Within HSEsol, MgIn2S4 (space group P4122) is found to have a unit cell volume of 605.1 Å³, a number of formula units Z of 4 and a volume per atom of 21.61 Å³.

Within r2SCAN+rVV10, PbBiO₂F (space group Pnma) is found to have a unit cell volume of 359.8 Å³, a number of formula units Z of 4 and a volume per atom of 17.99 Å³.